{"compound": "orthorhombic Sr2ScGaS5", "space_group": "Cmc2_1, orthorhombic", "system": "valence-band holes", "method": "HSE06+SOC", "Seebeck coefficient at 600 K (doping 1e+18 per cm³) [μV/K]": 677, "Seebeck coefficient at 600 K (doping 1e+19 per cm³) [μV/K]": 479, "Seebeck coefficient at 600 K (doping 1e+20 per cm³) [μV/K]": 286, "Seebeck coefficient at 600 K (doping 1e+21 per cm³) [μV/K]": 121}